Computed values

At the r2SCAN+U level, Ta2VO6 (P42/mnm) (temperature: 300, grain: 50) shows a r2SCAN+U BTE 4ph share of heat-carrying phonon scattering at room temperature of 13.1 %, a phonon mean free path at 50% cumulative lattice thermal conductivity at room temperature (BTE, r2SCAN+U) of 36.1 nm and a r2SCAN+U lattice thermal conductivity at room temperature for a grain size of 50 nm, normalized to the bulk value of 55 %.

At the r2SCAN+U level, CuCrO2 (P63/mmc) (temperature: 300) shows a r2SCAN+U BTE 4ph share of heat-carrying phonon scattering at room temperature of 15.4 % and a phonon mean free path at 50% cumulative lattice thermal conductivity at room temperature (BTE, r2SCAN+U) of 119.0 nm.